Calculated properties

IrBiTe6 (R-3) | DFT (r2SCAN) | total magnetic moment: 0.00 μB per formula unit
Re2AlSi3 (Amm2) | DFT (r2SCAN) | total magnetic moment: 0.00 μB per formula unit
Cd3Tl2Se4 (Pmc2_1) | r²SCAN+rVV10 | magnetic moment per formula unit: 0.00 μB
TaThN3 (R-3c) | DFT (r2SCAN) | net moment: 0.00 μB/formula unit